Simulation summary

compound; symmetry; theory; remark; result
MgAu6Zn; P4/mmm; r2SCAN; -; "unit cell volume 135.8 Å³; number of formula units Z 1; volume per atom 16.97 Å³"
LiTlZrF6; P-31c; r2SCAN; -; unit cell volume (Z = 2) 306.7 Å³
Mo2S3; P2_1/m; optB86b-vdW; -; unit cell volume (10 atoms) 163.6 Å³
Al2B4N5P; P3m1; r²SCAN+D3(BJ); -; "unit cell volume 145.5 Å³; number of formula units Z 1; volume per atom 12.13 Å³"
Pu2C3-type Th2C3; -; r2SCAN; -; unit cell volume (40 atoms) 629.2 Å³
rock-salt SrTe; Fm-3m; PBEsol; -; "unit cell volume (Z = 4) 289.5 Å³; volume per atom 36.18 Å³"
BaTiO2S; P4/mmm; MACE-MPA-0+D3(BJ) (machine-learned potential); -; unit cell volume (Z = 1) 79.97 Å³
CsAgSnCl6; P312; HSE06; -; "unit cell volume (Z = 1) 318.2 Å³; volume per atom 35.36 Å³"
Al2Si2O7; C2/c; r2SCAN; -; "unit cell volume (44 atoms) 462.0 Å³; volume per atom 10.50 Å³"
BiInSb2Se6; Cm; r²SCAN+D3(BJ); -; "unit cell volume 546.3 Å³; number of formula units Z 2; volume per atom 27.31 Å³"
Ta6HfRu; Cmmm; PBEsol; -; "unit cell volume 279.2 Å³; number of atoms in the cell 16; volume per atom 17.45 Å³"
Sb2SiTe5; P-1; r²SCAN+rVV10; -; "unit cell volume 2086 Å³; number of atoms in the cell 64"
RbFeTe2; C2/c; PBE; -; "unit cell volume 580.3 Å³; number of formula units Z 4"
CaIr2Be2; I4/mmm; r2SCAN; -; unit cell volume (Z = 2) 158.9 Å³
AgInZrF8; P-1; HSE06; -; unit cell volume (Z = 2) 272.6 Å³
ScOBr·H2O; P2_1/m; r²SCAN+rVV10; -; unit cell volume (12 atoms) 164.6 Å³
Dy2Pt5Si2; P4/mmm; r2SCAN; -; unit cell volume (Z = 1) 155.1 Å³
Ni2In3; P-3m1; PBEsol; -; "unit cell volume 86.68 Å³; number of atoms in the cell 5"
InGaBAlAs4; Pm; HSE12s; -; "unit cell volume 173.0 Å³; number of atoms in the cell 8; volume per atom 21.63 Å³"
Au5Sn; R32; PBEsol; doubtful: the k-mesh, or the interpolation on it, may be too coarse; unit cell volume (hexagonal axes, Z = 3) 325.1 Å³
W3TaS4Se4; P3m1; GFN1-xTB (tight binding); -; "unit cell volume 212.9 Å³; number of formula units Z 1"
LiAgTiF6; P-31c; r²SCAN+rVV10; -; "unit cell volume (18 atoms) 231.3 Å³; volume per atom 12.85 Å³"
Mg2HfSnO6; R3; r2SCAN; -; unit cell volume (hexagonal axes, Z = 3) 337.5 Å³
zincblende InP; -; PBEsol; -; "unit cell volume 202.6 Å³; number of atoms in the cell 8; volume per atom 25.33 Å³"
SrSnSe2; R-3m; r2SCAN; -; unit cell volume (hexagonal axes, Z = 3) 354.4 Å³
Sc2Ni12Ge7; P-6; r2SCAN; -; "unit cell volume (21 atoms) 272.8 Å³; volume per atom 12.99 Å³"
Sr2SH2; P-3m1; r2SCAN; -; unit cell volume (5 atoms) 106.0 Å³
SrTiO3; P4mm; LAK; -; "unit cell volume 61.28 Å³; number of atoms in the cell 5"
LiGaS2; I-42d; HSE06; doubtful: two programs disagree under PBEsol; unit cell volume (16 atoms) 320.5 Å³
ZnAl2S4; P-3m1; HSE06+D3; -; "unit cell volume 283.8 Å³; number of atoms in the cell 14"
Ag15InAl16Te8S24; P1; HSEsol; -; unit cell volume (Z = 1) 1466 Å³
BaCu2GeSe4; I222; PBEsol; -; "unit cell volume 396.5 Å³; number of formula units Z 2"